Simulation summary

According to DFT-r2SCAN, MnPd7P2 (I4/mmm) has a plasma frequency ω_p of 4.58 eV, an rms electron group velocity at E_F of 5.47 ×10⁵ m/s, an interconnect figure of merit ρλ of 15.3 ×10⁻¹⁶ Ω m², a smallest principal plasma frequency of 4.53 eV, a highest plasma frequency ω_p in any direction of 4.69 eV and a ρ × λ (best axis) of 15.0 ×10⁻¹⁶ Ω m².
At the DFT-r2SCAN level, AuBaCu5P2 (P4/mmm, no. 123) shows a plasma frequency ω_p of 4.19 eV, an rms electron group velocity at E_F of 7.21 ×10⁵ m/s, an interconnect figure of merit ρλ of 21.3 ×10⁻¹⁶ Ω m², a smallest principal plasma frequency of 3.61 eV, a highest plasma frequency ω_p in any direction of 4.45 eV and a ρ × λ (best axis) of 19.1 ×10⁻¹⁶ Ω m².
According to DFT-r2SCAN, Ag2O8Pt3 (C2/m, no. 12) has a plasma frequency ω_p of 0.71 eV, an rms electron group velocity at E_F of 1.26 ×10⁵ m/s, an interconnect figure of merit ρλ of 140 ×10⁻¹⁶ Ω m², a smallest principal plasma frequency of 0.50 eV, a highest plasma frequency ω_p in any direction of 0.83 eV and a ρ × λ (best axis) of 99.6 ×10⁻¹⁶ Ω m².
At the DFT-r2SCAN level, HfRhRuZr (F-43m, no. 216) shows a plasma frequency ω_p of 5.21 eV, an rms electron group velocity at E_F of 4.82 ×10⁵ m/s and an interconnect figure of merit ρλ of 9.31 ×10⁻¹⁶ Ω m².
At the DFT-r2SCAN level, CFeMgRh2 (P4/mmm, no. 123) shows a plasma frequency ω_p of 2.45 eV, an rms electron group velocity at E_F of 1.78 ×10⁵ m/s, an interconnect figure of merit ρλ of 17.5 ×10⁻¹⁶ Ω m², a smallest principal plasma frequency of 2.10 eV, a highest plasma frequency ω_p in any direction of 3.02 eV and a ρ × λ (best axis) of 11.1 ×10⁻¹⁶ Ω m².
At the DFT-r2SCAN level, Sr2Ni2Au (Immm) shows a plasma frequency ω_p of 3.41 eV, an rms electron group velocity at E_F of 4.45 ×10⁵ m/s, an interconnect figure of merit ρλ of 20.1 ×10⁻¹⁶ Ω m², a smallest principal plasma frequency of 2.89 eV, a highest plasma frequency ω_p in any direction of 3.75 eV and a ρ × λ (best axis) of 17.0 ×10⁻¹⁶ Ω m².
According to DFT-r2SCAN, Ni3Te4 (C2/m) has a plasma frequency ω_p of 4.12 eV, an rms electron group velocity at E_F of 4.92 ×10⁵ m/s, an interconnect figure of merit ρλ of 15.4 ×10⁻¹⁶ Ω m², a smallest principal plasma frequency of 3.76 eV, a highest plasma frequency ω_p in any direction of 4.54 eV and a ρ × λ (best axis) of 13.1 ×10⁻¹⁶ Ω m².
At the DFT-r2SCAN level, TaPt6In (P4/mmm) shows a plasma frequency ω_p of 1.89 eV, an rms electron group velocity at E_F of 3.81 ×10⁵ m/s, an interconnect figure of merit ρλ of 62.2 ×10⁻¹⁶ Ω m², a smallest principal plasma frequency of 1.80 eV, a highest plasma frequency ω_p in any direction of 2.05 eV and a ρ × λ (best axis) of 50.9 ×10⁻¹⁶ Ω m².
At the DFT-r2SCAN level, Ca2Pt2Si (C2/c, no. 15) shows a plasma frequency ω_p of 3.70 eV, an rms electron group velocity at E_F of 5.08 ×10⁵ m/s, an interconnect figure of merit ρλ of 19.7 ×10⁻¹⁶ Ω m², a smallest principal plasma frequency of 2.12 eV, a highest plasma frequency ω_p in any direction of 5.64 eV and a ρ × λ (best axis) of 9.21 ×10⁻¹⁶ Ω m².
At the DFT-r2SCAN level, Ir4Ta3Zn (P4/mmm, no. 123) shows a plasma frequency ω_p of 6.62 eV, an rms electron group velocity at E_F of 5.89 ×10⁵ m/s, an interconnect figure of merit ρλ of 7.36 ×10⁻¹⁶ Ω m², a smallest principal plasma frequency of 5.79 eV, a highest plasma frequency ω_p in any direction of 7.00 eV and a ρ × λ (best axis) of 6.41 ×10⁻¹⁶ Ω m².
At the DFT-r2SCAN level, CuLaSi2 (Cmcm, no. 63) shows a plasma frequency ω_p of 3.41 eV, an rms electron group velocity at E_F of 5.73 ×10⁵ m/s, an interconnect figure of merit ρλ of 26.6 ×10⁻¹⁶ Ω m², a smallest principal plasma frequency of 2.36 eV, a highest plasma frequency ω_p in any direction of 4.13 eV and a ρ × λ (best axis) of 19.3 ×10⁻¹⁶ Ω m².
According to DFT-r2SCAN, Ba3LiO9Re2 (P-3m1, no. 164) has a plasma frequency ω_p of 1.59 eV, an rms electron group velocity at E_F of 3.27 ×10⁵ m/s, an interconnect figure of merit ρλ of 64.1 ×10⁻¹⁶ Ω m², a smallest principal plasma frequency of 0.66 eV, a highest plasma frequency ω_p in any direction of 1.89 eV and a ρ × λ (best axis) of 45.3 ×10⁻¹⁶ Ω m².